formula	symmetry	theory	remark	result
monoclinic Sn$_4$PbSiN$_2$	P2/m	DFT-HSE06	-	volume of the conventional unit cell (8 atoms) 158.1 Å³
monoclinic Ga$_2$Al$_2$P$_3$As	Cm	PET-OMAD-S (machine-learned potential)	-	volume of the conventional unit cell 334.4 Å³; number of formula units Z 2
monoclinic ordered HfSn$_{0.5}$Ge$_{0.5}$O$_4$	Pm	DFT-PBEsol	-	volume of the conventional unit cell 133.9 Å³; number of atoms in the cell 12
orthorhombic Cr$_5$Ge	Cmmm	PET-OMat-S (machine-learned potential)	-	volume of the conventional unit cell 142.3 Å³; number of atoms in the cell 12
tetragonal CoNiAl$_2$	P4/mmm	DFT-PBE	-	volume of the conventional unit cell 47.62 Å³; number of atoms in the cell 4
triclinic Sc$_4$Co	P$\bar{1}$	PET-OMat-S (machine-learned potential)	-	volume of the conventional unit cell (5 atoms) 104.8 Å³; volume per atom 20.96 Å³
hexagonal TlLaSe$_2$	P6$_3$/mmc	r2SCAN+rVV10	-	volume of the conventional unit cell (16 atoms) 507.5 Å³
orthorhombic Fr$_2$RbF$_3$	Immm	DFT-r2SCAN	-	volume of the conventional unit cell (12 atoms) 323.8 Å³; volume per atom 26.98 Å³
YbLu3O4Cl4	Pm	r2SCAN+D3(BJ)	-	volume of the conventional unit cell 217.8 Å³; number of formula units Z 1
HfTi5Cr2N8	I4/mmm	DFT-PBEsol	not the ground state	volume of the conventional unit cell 302.1 Å³; number of formula units Z 2
Sr3ThAuAs3	Pm-3m	DFT-r2SCAN	-	volume of the conventional unit cell (Z = 1) 240.6 Å³
orthorhombic Ag$_2$In	Amm2	PET-OMat-S (machine-learned potential)	-	volume of the conventional unit cell (12 atoms) 237.4 Å³
cubic Cs$_2$LiGdCl$_6$	Fm$\bar{3}$m	r2SCAN+rVV10	-	volume of the conventional unit cell (40 atoms) 1135 Å³; volume per atom 28.38 Å³
TaNbC2	P-6m2	SevenNet-l3i5 (machine-learned potential)	-	volume of the conventional unit cell 53.29 Å³; number of formula units Z 1
monoclinic CuPb$_2$As$_3$	Cc	MACE-MPA-0 (machine-learned potential)	-	volume of the conventional unit cell 675.8 Å³; number of formula units Z 4
cubic K$_3$ReH$_6$	Fm$\bar{3}$m	DFT-PBEsol	-	volume of the conventional unit cell (Z = 4) 600.8 Å³; volume per atom 15.02 Å³